DFT results

Crystal; Symmetry; Case; Theory; Average volume per atom [A^3/atom]
Rb3TaS2Se2; Fmm2; -; PET-OMAD-S (machine-learned potential); 33.5
InSbS3; No. 36; -2.4% uniaxial strain along [010]; HSE06+D3(BJ); 22.1
Rb3PaSb3Se8; No. 166; -; r²SCAN+rVV10; 32.5
CsMn2PuCl8; No. 148; -; r²SCAN+U+rVV10; 28.7